{"formula": "ZrPt₄Sn", "sg": "F4̄3m, no. 216", "xc": "BEEF-vdW", "remark": "without LO-TO splitting", "highest-frequency Γ mode without LO–TO splitting [cm-1]": 247}
{"formula": "FeInTeO₆", "sg": "P4₂nm, no. 102", "case": "at 600 K", "xc": "r2SCAN+U", "heat-carrier mean free path (median) [nm]": 30, "median heat-carrier speed [km s⁻¹]": 3.5, "median phonon lifetime (heat-carrying modes) [ps]": 7.1}
{"formula": "Ga5PAsSb3", "sg": "R3m", "case": "+1.6% biaxial strain in the (10-10) plane, other dimensions held", "xc": "r2SCAN+D3(BJ)-ATM+SOC", "remark": "doubtful: the gap is so narrow that the bands may be crossed or inverted", "theoretical smallest valence-to-conduction band gap at the same k-point [eV]": 0.020}
{"formula": "C32H28CuN4O8", "sg": "P-1", "xc": "r2SCAN+rVV10", "energy above the ground-state hull [meV/atom]": 224, "energy of cohesion [eV per atom]": 5.12, "mass per unit volume [g cm⁻³]": 1.63}